DFT results

| Formula | Symmetry | Functional | Result |
|---|---|---|---|
| HfCoAl2 | Cmcm, no. 63 | r²SCAN | volume of the conventional unit cell (16 atoms) 244.0 Å³; volume per atom 15.25 Å³ |
| Sc4AuCu2Ga | R-3m, no. 166 | PBEsol | volume of the conventional unit cell (hexagonal axes, 24 atoms) 422.6 Å³; volume per atom 17.61 Å³ |
| TiTa2 | Fd-3m | MACE-MPA-0 (machine-learned potential) | volume of the conventional unit cell 461.8 Å³; number of atoms in the cell 24 |
| MnFe2Ni3 | Pmma | PBE | volume of the conventional unit cell 136.8 Å³; number of atoms in the cell 12 |